First-principles data

RPA+ on HSE06's orbitals run on La2O3, Cu migration by the interstitial mechanism, hexagonal, charge +1 (remark: this method missed its lab check) finished: diffusion barrier in the (0 0 1) plane = 0.48 eV